Computed values

Rb₂CuV₂O₄(PO₄)₂ (space group #14) was studied in r²SCAN+U, where its mean field temperature equals 3.5 K, its Curie Weiss temperature equals 3.5 K, its magnon bandwidth equals 3.6 meV, its spin wave stiffness equals 1.0 meV Å² and its exchange stiffness equals 0.00 pJ/m. Within r²SCAN, NbV₂Al₂ (space group #12) (remark: The state that began with all its spins parallel has lost its moments, and lies 3.5 meV per spin above this order in r2SCAN, which is far less than parallel spins do in the model. So its spins don't follow the model, and none of these values can be relied on) is found to have a mean field temperature of 184 K, a Curie Weiss temperature of -299 K and a magnon bandwidth of 227 meV. Within r²SCAN, VMoTe₄ (space group #8) is found to have a mean field temperature of 136 K, a Curie Weiss temperature of 54 K and a magnon bandwidth of 168 meV.